Task: estimate the PET-OMat-S (machine-learned potential) result for rhombohedral PdPt2Pb2 (space group R-3m).
Answer: volume of the conventional unit cell (hexagonal axes, Z = 3) 326.1 Å³